Calculated properties

Sb1 Tl12 (Im-3, no. 204) was studied in r²SCAN, where its conventional cell volume (26 atoms) equals 806.0 Å³.

Within r2SCAN+U, F6 Ga1 Mo1 (R-3, no. 148) is found to have a conventional cell volume (hexagonal axes, 24 atoms) of 305.5 Å³ and a volume per atom of 12.73 Å³.

cubic scandium(III) nitride was studied in GGA-PBE, where its conventional cell volume (Z = 4) equals 91.82 Å³.

Ba1 P1 Rb1 (P4/nmm, no. 129) was studied in r2SCAN+rVV10, where its conventional cell volume (Z = 2) equals 242.8 Å³ and its volume per atom equals 40.47 Å³.

Cu1 Ni1 Ti4 (P4/mmm, no. 123) was studied in GGA-PBEsol, where its conventional cell volume (6 atoms) equals 86.95 Å³.

Rh3 Te2 (Cmcm, no. 63) was studied in r2SCAN+rVV10, where its conventional cell volume equals 356.6 Å³ and its number of formula units Z equals 4.

spinel FeCr2S4 (Fd-3m) was studied in LAK, where its conventional cell volume equals 1036 Å³ and its number of atoms in the cell equals 56.

Within optB88-vdW, NaCl-type sodium iodide is found to have a conventional cell volume of 267.4 Å³, a number of atoms in the cell of 8 and a volume per atom of 33.43 Å³.

Within PBE+D3(BJ), S4 Se2 Sn3 (Cm, no. 8) is found to have a conventional cell volume of 424.1 Å³ and a number of formula units Z of 2.

Within GGA-PBEsol, Ac1 H1 Li1 P1 (P4/nmm, no. 129) is found to have a conventional cell volume (8 atoms) of 141.5 Å³.

Cs2CaMgP2 (P-4m2) was studied in PET-MAD-S 1.6 (machine-learned potential), where its conventional cell volume (6 atoms) equals 191.1 Å³.

I1 P1 S1 (C2/m, no. 12) was studied in r2SCAN+D3(BJ), where its conventional cell volume equals 311.7 Å³ and its number of formula units Z equals 4.

PbSrHfNbO6 (F-43m) was studied in MACE-MPA-0 (machine-learned potential), where its conventional cell volume equals 565.0 Å³ and its number of atoms in the cell equals 40.

beta-lithium orthophosphate was studied in r²SCAN, where its conventional cell volume equals 153.3 Å³, its number of formula units Z equals 2 and its volume per atom equals 9.580 Å³.

CdTe (cadmium(II) telluride) (R3m, no. 160) was studied in Stillinger-Weber (force field), where its conventional cell volume (hexagonal axes) equals 1223 Å³ and its number of atoms in the cell equals 36.

Au1 Bi1 O1 Te1 (Cmme, no. 67) was studied in HSE, where its conventional cell volume (Z = 4) equals 346.7 Å³.